compound  space group  case  theory  result
monoclinic Ag2CrZr2S6  P2/c, no. 13  -  r2SCAN  energy above hull 89 meV/atom; cohesive energy 4.64 eV/atom; states at Fermi level 0.36 per eV per atom; unenhanced Sommerfeld coefficient 9.5 mJ/(mol K²); density 4.80 g/cm³
cubic IrRhZnAl  F-43m, no. 216  -1.6% biaxial strain in the (110) plane  PBEsol+DMFT  electronic heat capacity coefficient γ 2.364 mJ/(mol K²)
cubic Zr3SnO8  P-43m, no. 215  -  r2SCAN  isochoric heat capacity (50 K) 28 J/(mol K); isochoric heat capacity (100 K) 86 J/(mol K); isochoric heat capacity (200 K) 176 J/(mol K); isochoric heat capacity (298 K) 226 J/(mol K); isochoric heat capacity (600 K) 276 J/(mol K); isochoric heat capacity (1000 K) 290 J/(mol K)
tetragonal TaNbNiPt  P4mm, no. 99  -  r2SCAN  energy above hull 82 meV/atom; cohesive energy 6.61 eV/atom; states at Fermi level 0.50 per eV per atom; unenhanced Sommerfeld coefficient 4.72 mJ/(mol K²); density 14.06 g/cm³; formation energy with spin-orbit coupling -0.422 eV/atom
orthorhombic CoCu7  Fmmm, no. 69  -  PBEsol+DMFT  electronic heat capacity coefficient γ 69.512 mJ/(mol K²)
La3Ir2Si4  C2/m  -  r2SCAN  energy above hull 51 meV/atom; cohesive energy 5.94 eV/atom; states at Fermi level 0.63 per eV per atom; unenhanced Sommerfeld coefficient 13.32 mJ/(mol K²); density 7.67 g/cm³; formation energy with spin-orbit coupling -0.974 eV/atom
trigonal Mg6Co2Ag  P-3m1, no. 164  -  PBEsol+DMFT  electronic heat capacity coefficient γ 29.898 mJ/(mol K²)
tetragonal ZrRuFeSn  P42/mmc, no. 131  -  PBEsol+DMFT  electronic heat capacity coefficient γ 1.608 mJ/(mol K²)
tetragonal Cr5Ir  P4/mmm, no. 123  -1.5% biaxial strain in the (001) plane  PBEsol+DMFT  electronic heat capacity coefficient γ 18.378 mJ/(mol K²)
tetragonal IrRhCoAl3(110) surface  P4mm, no. 99  4.2 Å film  PBEsol+DMFT  electronic heat capacity coefficient γ 36.624 mJ/(mol K²)
orthorhombic ScTi3N4  Cmmm, no. 65  -  r2SCAN  energy above hull 11 meV/atom; cohesive energy 6.65 eV/atom; states at Fermi level 0.38 per eV per atom; unenhanced Sommerfeld coefficient 7.12 mJ/(mol K²); density 5.14 g/cm³
orthorhombic Ba3Mg4Zn4  Immm, no. 71  -  r2SCAN  energy above hull 56 meV/atom; cohesive energy 1.83 eV/atom; states at Fermi level 0.72 per eV per atom; unenhanced Sommerfeld coefficient 18.6 mJ/(mol K²); density 4.10 g/cm³
orthorhombic Sr2PdAs3  Fmmm, no. 69  -  r2SCAN+rVV10  energy above hull 75 meV/atom; cohesive energy 3.88 eV/atom; states at Fermi level 0.41 per eV per atom; unenhanced Sommerfeld coefficient 5.76 mJ/(mol K²); density 5.74 g/cm³
hexagonal Pd2BiTe  P-6m2, no. 187  -  r2SCAN  energy above hull 0.0 meV/atom; cohesive energy 3.54 eV/atom; states at Fermi level 0.47 per eV per atom; unenhanced Sommerfeld coefficient 4.44 mJ/(mol K²); density 10.28 g/cm³; formation energy with spin-orbit coupling -0.320 eV/atom
orthorhombic SrB2S4  Cccm, no. 66  -  r2SCAN  isochoric heat capacity (50 K) 26.6 J/(mol K); isochoric heat capacity (100 K) 63.7 J/(mol K); isochoric heat capacity (200 K) 109.9 J/(mol K); isochoric heat capacity (298 K) 134.4 J/(mol K); isochoric heat capacity (600 K) 161.7 J/(mol K); isochoric heat capacity (1000 K) 169.4 J/(mol K)
monoclinic Li3Ce2ZrS6  C2/m, no. 12  -  r2SCAN  energy above hull 68 meV/atom; cohesive energy 4.92 eV/atom; states at Fermi level 0.40 per eV per atom; unenhanced Sommerfeld coefficient 11.3 mJ/(mol K²); density 3.86 g/cm³
monoclinic HfZrTiNiPd3As4  Pm, no. 6  -  r2SCAN  energy above hull 17 meV/atom; cohesive energy 4.94 eV/atom; states at Fermi level 0.10 per eV per atom; unenhanced Sommerfeld coefficient 2.8 mJ/(mol K²); density 8.79 g/cm³; formation energy with spin-orbit coupling -0.829 eV/atom
monoclinic PbIrBr6  C2/m, no. 12  -  r2SCAN+rVV10  energy above hull 80 meV/atom; cohesive energy 2.96 eV/atom; states at Fermi level 0.51 per eV per atom; unenhanced Sommerfeld coefficient 9.68 mJ/(mol K²); density 5.54 g/cm³; formation energy with spin-orbit coupling -0.490 eV/atom
Ho2OSeF2  P63/m  -  r2SCAN  vibrational entropy (50 K) 13.2 J/(mol K); vibrational entropy (100 K) 47.4 J/(mol K); vibrational entropy (200 K) 112.2 J/(mol K); vibrational entropy (298 K) 161.4 J/(mol K); vibrational entropy (600 K) 258.6 J/(mol K); vibrational entropy (1000 K) 333.6 J/(mol K)
Ag2CuP2O7  C2/c  -  r2SCAN  isochoric heat capacity (50 K) 62 J/(mol K); isochoric heat capacity (100 K) 110 J/(mol K); isochoric heat capacity (200 K) 172 J/(mol K); isochoric heat capacity (298 K) 209 J/(mol K); isochoric heat capacity (600 K) 264 J/(mol K); isochoric heat capacity (1000 K) 284 J/(mol K)
tetragonal Y3PdAg2  P4/mmm, no. 123  -  r2SCAN  energy above hull 14 meV/atom; cohesive energy 4.21 eV/atom; states at Fermi level 0.68 per eV per atom; unenhanced Sommerfeld coefficient 9.60 mJ/(mol K²); density 7.08 g/cm³
orthorhombic Ca3Zn4Si4  Immm, no. 71  -  r2SCAN  energy above hull 41 meV/atom; cohesive energy 3.21 eV/atom; states at Fermi level 0.14 per eV per atom; unenhanced Sommerfeld coefficient 3.7 mJ/(mol K²); density 4.00 g/cm³
tetragonal CaRhAl4Si2  P4/mmm, no. 123  -  r2SCAN  lowest optical phonon at the zone centre (negative if imaginary) 105.1 cm⁻¹; mean linear thermal expansion coefficient at 300 K 10.49 10⁻⁶/K; mean Grüneisen parameter at 300 K 1.495; heat capacity at constant pressure at 300 K 180.00 J/(mol K); entropy at 298.15 K 198.16 J/(mol K)
tetragonal ThNiAl4Si2  P4/mmm, no. 123  -  r2SCAN  energy above hull 1 meV/atom; cohesive energy 4.73 eV/atom; states at Fermi level 0.44 per eV per atom; unenhanced Sommerfeld coefficient 8.32 mJ/(mol K²); density 5.51 g/cm³; formation energy with spin-orbit coupling -0.439 eV/atom
monoclinic Ti4Ta4Nb3  C2/m, no. 12  -  r2SCAN  energy above hull 43 meV/atom; cohesive energy 6.31 eV/atom; states at Fermi level 1.25 per eV per atom; unenhanced Sommerfeld coefficient 32.5 mJ/(mol K²); density 10.17 g/cm³; formation energy with spin-orbit coupling 0.036 eV/atom
orthorhombic PbVO3  Pnma, no. 62  on the lattice of CaVO3  PBEsol+DMFT  electronic heat capacity coefficient γ 6.860 mJ/(mol K²)
monoclinic In2Ga2Sn  C2/m, no. 12  -  r2SCAN  energy above hull 114 meV/atom; cohesive energy 2.63 eV/atom; states at Fermi level 0.39 per eV per atom; unenhanced Sommerfeld coefficient 4.55 mJ/(mol K²); density 6.82 g/cm³; formation energy with spin-orbit coupling 0.115 eV/atom
Cr2MnGeN  Pmm2  -  r2SCAN  energy above hull 79 meV/atom; cohesive energy 4.10 eV/atom; states at Fermi level 0.42 per eV per atom; unenhanced Sommerfeld coefficient 4.90 mJ/(mol K²); density 6.38 g/cm³
monoclinic GdYbAgS3  C2/m, no. 12  -  r2SCAN  energy above hull 96 meV/atom; cohesive energy 4.75 eV/atom; states at Fermi level 0.41 per eV per atom; unenhanced Sommerfeld coefficient 5.76 mJ/(mol K²); density 6.77 g/cm³; formation energy with spin-orbit coupling -1.779 eV/atom
rhombohedral ScInO3  R-3, no. 148  -  r2SCAN  isochoric heat capacity (50 K) 11.0 J/(mol K); isochoric heat capacity (100 K) 35.5 J/(mol K); isochoric heat capacity (200 K) 77.0 J/(mol K); isochoric heat capacity (298 K) 97.5 J/(mol K); isochoric heat capacity (600 K) 116.5 J/(mol K); isochoric heat capacity (1000 K) 121.5 J/(mol K)
Ca2LaNi  Cmcm  -  r2SCAN  energy above hull 53 meV/atom; cohesive energy 3.27 eV/atom; states at Fermi level 0.98 per eV per atom; unenhanced Sommerfeld coefficient 9.20 mJ/(mol K²); density 3.67 g/cm³
SmFeSi  P4/nmm  -  PBEsol+DMFT  electronic heat capacity coefficient γ 8.562 mJ/(mol K²)